Simulation summary

Formula & Space group & Method & Result \\
\hline
Pb4Mg & P-3m1, no. 164 & r²SCAN+rVV10 & unit-cell volume (Z = 1) 143.2 Å³; volume per atom 28.63 Å³ \\
ZnCdSr2O2Se2 & P3m1, no. 156 & r2SCAN & volume of the unit cell 175.0 Å³; number of formula units Z 1; volume per atom 21.88 Å³ \\
Ba2K2AsP & P-4m2, no. 115 & PBEsol & volume of the unit cell 221.2 Å³; number of formula units Z 1 \\
MoYC2 & P63/mmc, no. 194 & PET-MAD-S 1.6 (machine-learned potential) & unit cell volume (8 atoms) 99.78 Å³ \\
RhTi3 & Pm-3n, no. 223 & LAK & conventional cell volume (Z = 2) 130.4 Å³ \\
Cr2Ba3O6 & I4/mmm, no. 139 & PBE+U & cell volume 350.7 Å³; number of formula units Z 2 \\
Pb2Ni2HfSc & P-4m2, no. 115 & r2SCAN & volume of the unit cell (6 atoms) 118.7 Å³ \\
Ru3V2 & I4/mmm, no. 139 & PBEsol & cell volume 133.4 Å³; number of formula units Z 2 \\